First-principles data

Mg2HgTe3 [Cc], temperature: 300, mass of: Hg, mass: 65.4 | Boltzmann equation in the hybrid HSE06, with Hg's mass set to 65.4 | 4ph share of the total scattering rate of heat-carrying phonons at 300 K (HSE06 phonon BTE, mass substitution on one element): 26.1 % | Λ_50% of κ_L accumulation (300 K, BTE, HSE06, one element's mass changed): 216.3 nm | a-axis lattice thermal conductivity at 300 K (BTE, HSE06, atomic mass of one element modified): 4.31 W/m·K | κ_L along b at 300 K (BTE, HSE06, one element's mass modified): 3.99 W/m·K | κ_lat,c (300 K, BTE, HSE06, mass substitution on one element): 4.41 W/m·K